Task: estimate the r2SCAN+rVV10 result for Im-3 IrP3(100) on P-4m2 AlInAs2(001) [zincblende (100)].
Answer: minimum atom–atom distance between film and substrate 2.31 angstrom

Q: What does r2SCAN+rVV10 with HSE06 band edges give for trigonal SiTe2(0001) deposited on hexagonal BN(0001), lattice match 2 (remark: this method failed a lab check: a barrier's change between two metals on one substrate)?
A: The n-SBH is 3.63 eV and the p-SBH is 1.89 eV.

Task: estimate the r2SCAN+rVV10 result for the monoclinic TaTe2(20-1)/cubic MgAl2O4(111) interface.
Answer: minimum atom–atom distance between film and substrate 2.64 angstrom and interface dipole barrier 1.25 eV

Task: estimate the DFT-r2SCAN result for Ir3Co2Fe3 (P4mm).
Answer: G 109 GPa and elastic modulus (E) 282 GPa